Calculated properties

- Au3BaSi in Pm-3m: r2SCAN meta-GGA unit-cell volume 121.8 Å³, number of formula units Z 1